First-principles data

r²SCAN predicts that BeSi2C3 in P6_3/mmc has a magnetic moment of 0.00 μB per formula unit.

r2SCAN+D4 predicts that C14 ScFe2 in P63/mmc has a magnetic moment of 3.40 μB per formula unit.

r²SCAN predicts that Ti3Ru3BeGe2 in P-62m has a magnetic moment of 0.00 μB per formula unit.

GGA-PBEsol gives Fe2Pt2CoNi2 in C2/m (remark: another spin order may be lower) a magnetic moment of 9.35 μB per formula unit.

GGA-PBEsol gives ScNb2MoC3H in R3m a magnetic moment of 0.00 μB per formula unit.

r²SCAN predicts that α-CaZn2(PO4)2 has a magnetic moment of 0.00 μB per formula unit.

vdW-DF2 predicts that Co3GaAl2Zn in C2/m has a magnetic moment of 0.44 μB per formula unit.

r²SCAN gives Rb3Ba2BiI4 in P2/m a magnetic moment of 0.00 μB per formula unit.

PBEsol+U predicts that Ni2SiO4 in Fd-3m (remark: other calculations of this phase find no net moment) has a magnetic moment of 4.00 μB per formula unit.

GGA-PBE predicts that K3MnPb4 in Pmmn (remark: another spin order may be lower) has a magnetic moment of 4.27 μB per formula unit.

r2SCAN+rVV10 predicts that PrO(NO3) in Pcca (remark: 4f moments left out) has a magnetic moment of 0.00 μB per formula unit.

r2SCAN+rVV10 gives Sr2HfSe4 in Pbam a magnetic moment of 0.00 μB per formula unit.

r²SCAN predicts that MgCrBr6 in R-3 (remark: another spin order may be lower) has a magnetic moment of 2.02 μB per formula unit.

r2SCAN+rVV10 gives Cs4CoS2I2 in Immm a magnetic moment of 0.00 μB per formula unit.

GGA-PBEsol gives Ba2Fe2OS2F2 in I4/mmm (remark: other calculations of this phase find no net moment) a magnetic moment of 7.58 μB per formula unit.

r2SCAN+rVV10 predicts that Ba(OH)Cl in P6_3mc has a magnetic moment of 0.00 μB per formula unit.

r²SCAN predicts that Mn3Al2B in P4132 has a magnetic moment of 7.76 μB per formula unit.

r²SCAN predicts that Zn2ScNbN4 in Pm has a magnetic moment of 0.00 μB per formula unit.

r2SCAN+rVV10 predicts that PaCl4 in I4_1/amd has a magnetic moment of 0.00 μB per formula unit.

r2SCAN+rVV10 gives CaPb3Se3S in Pm-3m a magnetic moment of 0.00 μB per formula unit.

r²SCAN predicts that LiBi(TeO3)2 in Pc has a magnetic moment of 0.00 μB per formula unit.

r²SCAN gives Sr3Sn2Se2S3 in R-3m a magnetic moment of 0.00 μB per formula unit.

r²SCAN gives Zn4GaAlAs2Se4 in P2 a magnetic moment of 0.00 μB per formula unit.

DFT-LDA predicts that FeMnNi in I4mm (remark: doubtful; another spin order may be lower) has a magnetic moment of 0.56 μB per formula unit.